Simulation summary

InGaAl8As8Sb2 (Pm)
functional: CAM-B3LYP
remark: doubtful: it includes the strain energy of another functional's geometry
energy of mixing from InAl4As4Sb and GaAl4As4Sb in the R3m structure: -0.943 meV/atom